{"formula": "trigonal HfV2S4Se2", "sg": "P-3m1", "xc": "rVV10", "average DOS within approximately ±0.2 eV of the Fermi level [states/eV per atom]": 0.399, "spin polarisation near the Fermi level [%]": 82.85, "isotropic shear modulus μ (Hill approximation) [GPa]": 23.78, "Young's modulus (Voigt–Reuss–Hill average) [GPa]": 59.66, "C11 [GPa]": 118.4, "C12 [GPa]": 34.74}